Calculated properties

According to r2SCAN, La₆CoRhPt₂ in R3 has an energy above hull (E_hull) of 101 meV atom⁻¹, a cohesion energy of 5.15 eV atom⁻¹, a DOS at EF of 0.81 per eV per atom, an unenhanced Sommerfeld coefficient γ of 19.0 mJ/(mol K²), a theoretical density of 7.70 g cm⁻³ and a formation enthalpy with spin-orbit coupling of -0.618 eV atom⁻¹.
At the r²SCAN+U level, CuNi2Fe3(PO4)6 in R3 shows an energy above hull (E_hull) of 102 meV atom⁻¹, a DOS at EF of 0.37 per eV per atom, an unenhanced Sommerfeld coefficient γ of 31.7 mJ/(mol K²) and a theoretical density of 3.59 g cm⁻³.